Calculated properties

1. Ag₃RhBr₂F₆ (C2/m): DFT (r2SCAN) volume of the conventional unit cell (Z = 2) 412.8 Å³, volume per atom 17.20 Å³
2. rhombohedral double perovskite Ba₂BiSbO₆: r²SCANh unit-cell volume (hexagonal axes, Z = 3) 467.7 Å³